Calculated properties

When trigonal SrMn2P2 in P-3m1 is calculated with r²SCAN+rVV10, the mean electron effective mass is 0.88 electron masses.
We ran r²SCAN on NaMgAs in P4/nmm and found that its net magnetic moment is 0.00 μB per atom.